Simulation summary

At the a learned potential, at 300 K with vibrations, on a structure that the potential relaxed and DFT didn't level, MgP2N4 in R-3 shows a volume at 300 K with vibrations by a learned potential of 10.75 Å³ per atom.

At the a learned potential, at 300 K with vibrations, on a structure that the potential relaxed and DFT didn't level, Mn2Cr3Li13Si10HF10 in P4mm shows a volume at 300 K with vibrations by a learned potential of 10.23 Å³ per atom.